First-principles data

When Re24CuB32 in P-3m1 (no spin) is calculated with r²SCAN, the volumetric mass density is 14.15 g/cc, the E_coh per atom is 6.99 eV/atom and the DOS(EF) is 0.234 per eV per atom.

We ran r²SCAN on the Co 2p core level of La2Co3 in Cmce (reference: CoTe2, in space group 164) and found that its XPS binding energy referenced to EF is 778.31 eV, its core-level shift is 0.25 eV, its initial-state BE shift is 0.71 eV and its final-state relaxation component of ΔBE is -0.45 eV.

We ran BEEF-vdW on ReWSe3Te in P3m1 and found that its formation energy from the elements is -0.18 eV/atom.

When RbKLiP in P63mc is calculated with GGA-PBEsol, the average volume per atom is 31.6 A^3/atom.

When Pd5Pt6Zn in Immm is calculated with r²SCAN, the optical absorption per unit volume of a small spherical particle in water between 400 and 700 nm is 13 μm²/μm³ and the optical absorption per unit volume of a small spherical particle in water between 700 and 1350 nm is 2.4 μm²/μm³.

When a substitutional Sc impurity at the Zr site (site 1 of 2) in Zr4C2SbS in P-6m2 (1 in 16) is calculated with r²SCAN, the cell parameter a is 3.438 Å, the c-axis lattice parameter is 13.09 Å, the mean distance between the dopant and its 3 nearest neighbours is 2.345 Å and the ΔV_atom/V_atom is -0.112 %.

We ran r²SCAN on CaPt4Bi in F-43m and found that its DOS(EF) is 0.79 per eV per atom.

When hcp Co in P63/mmc is calculated with HSE (remark: doubtful: it includes the strain energy of another functional's geometry), the total-energy difference E − E_Pm-3n is 102.6 meV/atom.

We ran r²SCAN on Cu2HgGeS2Te2 in C2 (remark: without LO-TO splitting) and found that its highest phonon wavenumber at q = 0 (without LO–TO splitting) is 333 cm-1.

We ran r2SCAN+D4 on YInSe3 in R3m and found that its E_exf is 20.8 meV/Å² and its E_exf (no vdW term) is 11.16 meV/Å².

We ran r2SCAN+rVV10 on a film of TiAl3 (112) on c-BN (110) (remark: this method failed a lab check: work of separation) and found that its ideal work of separation (W_sep) is 1.93 J/m^2.

When MnCoZn4 in C2/m is calculated with r²SCAN, the avg. Bader charge (Mn) is 0.52 e, the avg. Bader charge (Co) is -0.11 e and the avg. Bader charge (Zn) is -0.10 e.

We ran SevenNet-l3i5 (machine-learned potential) on ScAgCd2 in Fm-3m (+1.6% biaxial strain in the (111) plane) and found that its softest optical mode frequency at q = 0 (negative if unstable) is 77.10 cm-1.

We ran r²SCAN on Nb3Au2 on AlAs(001) and found that its interface energy is 0.55 J/m^2.

When Co3Rh4 in I4/mmm is calculated with r2SCAN with spin–orbit coupling, the magnetic anisotropy constant K is 1.61 MJ/m³, the magnetocrystalline anisotropy (MCA) is 0.30 meV per magnetic atom, the magnetocrystalline anisotropy field μ₀H_A is 3.1 T, the hardness parameter κ is 1.10, the upper bound on (BH)_max is 335 kJ/m³ and the spin magnetisation is 1.30 T.

When a Pb interstitial in PbIBr in Pnma is calculated with r2SCAN+rVV10 with HSE06 band edges (remark: further charges may be stable), the zero-phonon transition energy for hole capture by the q = 0 defect is 2.14 eV, the lattice reorganization energy λ (h⁺ capture, initial q = 0) is 0.44 eV, the average vibrational quantum for hole capture by a center of charge 0 is 11 meV, the lower bound on the Huang–Rhys factor S for hole capture in charge state 0 is 39.1, the classical energy barrier for hole capture by multiphonon emission at charge 0 is 1.67 eV and the peak emission energy Eem for hole capture at charge 0 (if radiative) is 1.71 eV.